Calculations on PtNb2S4Se2 [C2/m] with rVV10 yield a cell volume V of 376.4 Å³ and a number of atoms in the cell of 18.
Calculations on Rb4TeBr2 [R-3m] with r2SCAN yield a cell volume V (hexagonal axes, Z = 3) of 1107 Å³.